Simulation summary

[r²SCAN] PbSiC (#164): frequency of the lowest Γ-point optical mode (negative values denote imaginary frequencies) = -26.69 1/cm
[LDA] Al2GeSe (#122): frequency of the lowest Γ-point optical mode (negative values denote imaginary frequencies) = 80.15 1/cm
[PET-OMat-S (machine-learned potential)] V5Si (#65): frequency of the lowest Γ-point optical mode (negative values denote imaginary frequencies) = 154.5 1/cm
[PET-OMat-S (machine-learned potential)] YPd2Ge2 (#139), uniaxial strain ε = +0.5% along [100]: frequency of the lowest Γ-point optical mode (negative values denote imaginary frequencies) = 78.72 1/cm
[SevenNet-l3i5 (machine-learned potential)] V5Au (#65): frequency of the lowest Γ-point optical mode (negative values denote imaginary frequencies) = 41.90 1/cm
[GAM] CuAgCdSnS4 (I-4): frequency of the lowest Γ-point optical mode (negative values denote imaginary frequencies) = 49.97 1/cm
[HSE03] L12 Ni3Si, uniaxial strain ε = +2% along [110]: frequency of the lowest Γ-point optical mode (negative values denote imaginary frequencies) = 188.3 1/cm
[PBEsol] AgIn2AsSe2 (#119): frequency of the lowest Γ-point optical mode (negative values denote imaginary frequencies) = 30.59 1/cm, mean phonon thermal conductivity κph at a temperature of 300 K = 1.933 W/m·K, κL perpendicular to c at room temperature = 2.260 W/m·K, average lattice thermal conductivity of the isotopically pure crystal at room temperature = 1.939 W/m·K
[PBEsol] BaAuIn3 (#107): frequency of the lowest Γ-point optical mode (negative values denote imaginary frequencies) = 44.09 1/cm, phonon-limited basal-plane resistivity at room temperature = 16.03 micro-ohm cm, c-axis resistivity due to electron-phonon scattering at room temperature = 22.45 micro-ohm cm, λep = 0.413, mean free path of electrons at room temperature = 9.249 nm
[r²SCAN] Ga7AlSb8 (#160): frequency of the lowest Γ-point optical mode (negative values denote imaginary frequencies) = 24.79 1/cm, mean phonon thermal conductivity κph at a temperature of 300 K = 31.72 W/m·K, κL perpendicular to c at room temperature = 34.14 W/m·K, lattice thermal conductivity in the c direction at room temperature = 26.87 W/m·K, average lattice thermal conductivity of the isotopically pure crystal at room temperature = 32.42 W/m·K
[PBEsol] BaSnTe2 (#166): frequency of the lowest Γ-point optical mode (negative values denote imaginary frequencies) = 54.81 1/cm
[optPBE-vdW] SnH4 (C2/c), at 2 GPa: frequency of the lowest Γ-point optical mode (negative values denote imaginary frequencies) = 42.16 1/cm